Calculations on monoclinic KSmPdO<sub>3</sub> (C2/m) with r²SCAN yield an electron effective mass along the b axis of 0.18 m₀ and an electron mass 10° off the a-axis of 28 m₀.
With r²SCAN, we obtain for K2Na2Sb2F10·3H2O (Cmcm) an electron effective mass along the b axis of 0.94 m₀, an electron effective mass along a of 1.5 m₀ and an electron effective mass along [001] of 2.4 m₀.
With r2SCAN+U, we obtain for monoclinic Ag(VO)<sub>2</sub>(PO<sub>4</sub>)<sub>2</sub> (P2<sub>1</sub>/c) an electron effective mass along [001] of 8.6 m₀ and an electron effective mass along the b axis of 20 m₀.
Calculations on HfZrN2I2 (Pmm2) with r2SCAN+rVV10 yield an electron effective mass along the b axis of 0.30 m₀ and an electron effective mass along a of 0.32 m₀.
With r²SCAN, we obtain for orthorhombic Pb<sub>2</sub>PdF<sub>6</sub> (Cmce) an electron effective mass along a of 1.7 m₀, an electron effective mass along [001] of 2.1 m₀ and an electron effective mass along the b axis of 2.3 m₀.
Calculations on monoclinic KBS<sub>4</sub>O<sub>14</sub> (Cc) with r²SCAN yield an electron effective mass along a of 0.72 m₀, an electron effective mass along the b axis of 0.82 m₀ and an effective electron mass along c* of 0.84 m₀.
With r²SCAN, we obtain for tetragonal Hf<sub>2</sub>ZrNi<sub>4</sub>Bi<sub>4</sub> (I-42m) a m<sub>e</sub>* in the ab plane of 1.1 m₀ and an electron effective mass along [001] of 0.54 m₀.
Calculations on tetragonal Li<sub>2</sub>PbCl<sub>4</sub> (I-42d) with r²SCAN yield a m<sub>e</sub>* in the ab plane of 0.73 m₀ and an electron effective mass along [001] of 3.0 m₀.
Calculations on RbTlPbF6 (P312) with r²SCAN yield a m<sub>e</sub>* in the ab plane of 14 m₀ and an electron effective mass along [001] of 4.1 m₀.
Calculations on SrYCuTe3 (P21/m) with r2SCAN+rVV10 yield an electron effective mass along the b axis of 0.26 m₀, an electron mass 2° off the a-axis of 0.36 m₀ and an effective electron mass at 2° to the ab-plane normal of 8.3 m₀.
Calculations on orthorhombic potassium tetrachlorostannate(II) (K<sub>2</sub>SnCl<sub>4</sub>) (Cmmm) with r2SCAN+rVV10 yield an electron effective mass along [001] of 0.36 m₀, an electron effective mass along a of 3.7 m₀ and an electron effective mass along the b axis of 8.3 m₀.